First-principles data

We ran r²SCAN on Nb8AuIn (space group P4mm) and found that its bulk modulus B is 168 GPa.
When monoclinic HfTaTi2N2 (space group Pm) is calculated with PET-MAD-S 1.6 (machine-learned potential), the bulk modulus B is 201 GPa.
When tetragonal GaAlBi2 (space group I-42d) is calculated with r²SCAN+rVV10, the bulk modulus B is 45 GPa.
We ran GGA-PBEsol on tetragonal PdPb2 (space group I4/mcm) and found that its bulk modulus B is 80 GPa.
We ran r²SCAN on rhombohedral LiBePO4 (lithium beryllium phosphate) (space group R3) and found that its bulk modulus B is 110 GPa.
When tetragonal AgCuAl2Te4 (space group I-4) is calculated with r²SCAN, the bulk modulus B is 52 GPa.
We ran MACE-MPA-0 (machine-learned potential) on orthorhombic Pd6Cu2AuZn3 (space group Cmmm) and found that its bulk modulus B is 140 GPa.
We ran r²SCAN on tetragonal Ta3Mo2Au (space group P4/mmm) and found that its bulk modulus B is 224 GPa.
We ran PET-OMat-S (machine-learned potential) on orthorhombic Cr2Au5Si (space group Pbam) (remark: not the ground state) and found that its bulk modulus B is 115 GPa.
We ran r²SCAN on orthorhombic LaCl3 (lanthanum chloride) (space group Cmcm) and found that its bulk modulus B is 23 GPa. In experiments on LaCl3 (P63/m), the bulk modulus is 30.1 GPa.
We ran r²SCAN on NiAs-type titanium monoantimonide and found that its bulk modulus B is 94 GPa.
We ran r²SCAN on orthorhombic NbMn2B4 (space group Immm) and found that its bulk modulus B is 254 GPa.
When CsMg4P3 (space group P4/mmm) is calculated with r²SCAN, the bulk modulus B is 33 GPa.
When tetragonal Cr2NiRh5 (space group I4/mmm) is calculated with r²SCAN, the bulk modulus B is 211 GPa.
When orthorhombic TaCoS5 (space group Cmcm) is calculated with rVV10, the bulk modulus B is 49 GPa.
We ran DFT-LDA on TiIr2Al (space group I4/mmm) and found that its bulk modulus B is 270 GPa.